First-principles data

* Sr3CaSi8 (R32): r2SCAN energy above the hull (EAH) 15 meV/atom, cohesive energy 4.14 eV atom⁻¹, electronic density of states at the Fermi level N(EF) 0.15 per eV per atom, bare Sommerfeld coefficient 4.1 mJ/(mol K²), volumetric mass density 3.20 g/cc
* BiRbS₂ (R-3m): r2SCAN+rVV10 vibrational entropy at 50 K 28.0 J/(mol K), vibrational entropy at 100 K 68.4 J/(mol K), vibrational entropy at 200 K 126.0 J/(mol K), vibrational entropy at 298 K 163.2 J/(mol K), vibrational entropy at 600 K 231.6 J/(mol K), vibrational entropy at 1000 K 282.0 J/(mol K)
* SnPd₂Y (P6₃/mmc): PBEsol+DMFT Sommerfeld coefficient γ 4.564 mJ/(mol K²)
* PtCoRhTa (Pmmm), +1% uniaxial strain along [001]: PBEsol+DMFT Sommerfeld coefficient γ 13.032 mJ/(mol K²)
* YRu2Zn2C (P4/mmm): PBEsol+DMFT Sommerfeld coefficient γ 5.976 mJ/(mol K²)
* AgPd₈Ge₂ (Immm): r2SCAN energy above the hull (EAH) 36 meV/atom, cohesive energy 4.25 eV atom⁻¹, electronic density of states at the Fermi level N(EF) 0.39 per eV per atom, bare Sommerfeld coefficient 10.0 mJ/(mol K²), volumetric mass density 10.87 g/cc
* Th2PON (P3m1): r2SCAN vibrational entropy at 50 K 11.5 J/(mol K), vibrational entropy at 100 K 39.0 J/(mol K), vibrational entropy at 200 K 91.0 J/(mol K), vibrational entropy at 298 K 131.5 J/(mol K), vibrational entropy at 600 K 211.5 J/(mol K), vibrational entropy at 1000 K 273.5 J/(mol K)
* LiLaYAuO6 (P21), element: Au: r2SCAN, harmonic upper-to-lower edge frequency ratio of the lowest phonon band gap (r2SCAN, 1 if no gap) 1.03, r2SCAN ZPE 61.6 meV/atom, lattice vibrational entropy (r2SCAN, T = 298 K) 206 J/(mol K), r2SCAN Au-projected mean phonon frequency ⟨ω⟩ 203 1/cm, average force constant of the Au atoms from the r2SCAN meta-GGA 781 N/m, single-axis r.m.s. atomic displacement √⟨u²⟩ of Au at T = 0 K (r2SCAN meta-GGA) 0.0258 Å
* AgSr₄N (P2₁/c): r2SCAN energy above the hull (EAH) 106 meV/atom, cohesive energy 2.81 eV atom⁻¹, electronic density of states at the Fermi level N(EF) 0.51 per eV per atom, bare Sommerfeld coefficient 7.14 mJ/(mol K²), volumetric mass density 3.61 g/cc
* C8H10Br2MnN4O2 (C2/c): r2SCAN+rVV10 vibrational entropy at 50 K 51 J/(mol K), vibrational entropy at 100 K 135 J/(mol K), vibrational entropy at 200 K 273 J/(mol K), vibrational entropy at 298 K 383 J/(mol K), vibrational entropy at 600 K 651 J/(mol K), vibrational entropy at 1000 K 904 J/(mol K)
* LiSr6Ru2O12 (C2/m): r2SCAN energy above the hull (EAH) 18 meV/atom, cohesive energy 5.21 eV atom⁻¹, electronic density of states at the Fermi level N(EF) 0.30 per eV per atom, bare Sommerfeld coefficient 14.9 mJ/(mol K²), volumetric mass density 5.39 g/cc
* Nb₂HfO₅ (P-1): PET-MAD, harmonic, at constant volume, on a structure that the potential relaxed and DFT didn't harmonic heat capacity at 298 K by a learned potential 159.2 J/(mol K)
* rock-salt TiN (Fm-3m): PBEsol mean coefficient of linear thermal expansion at T = 300 K 6.532 ppm/K, thermodynamic Grüneisen parameter γth at 300 K 1.791, Cp at 300 K 37.18 J/(mol K), S at 298.15 K 29.32 J/(mol K) [measured: linear thermal expansion coefficient = 9.3 10⁻⁶/K (293 to 1273 K), heat capacity = 36.2 J/(mol K), standard entropy = 7.24 cal/(mol K) (S(298.15 K) - S(0 K))]
* Cr₂GaTe₄ (Fd-3m): r2SCAN+rVV10 energy above the hull (EAH) 31 meV/atom, cohesive energy 3.35 eV atom⁻¹, electronic density of states at the Fermi level N(EF) 0.29 per eV per atom, bare Sommerfeld coefficient 4.76 mJ/(mol K²), volumetric mass density 6.01 g/cc, formation energy E_f calculated with spin–orbit coupling (SOC) -0.405 eV atom⁻¹
* Au₄Mo (I4/mmm): PBEsol+DMFT Sommerfeld coefficient γ 6.945 mJ/(mol K²)
* SnHgCu₂Se₄ (Pmn2₁): r2SCAN+rVV10 energy above the hull (EAH) 12 meV/atom, cohesive energy 3.22 eV atom⁻¹, electronic density of states at the Fermi level N(EF) 0.006 per eV per atom, bare Sommerfeld coefficient 0.120 mJ/(mol K²), volumetric mass density 6.51 g/cc, formation energy E_f calculated with spin–orbit coupling (SOC) -0.314 eV atom⁻¹ [measured: SnHgCu2Se4 (tetragonal, I-42m): density = 6.514 g/cm³ (calculated from lattice parameters, X-ray)]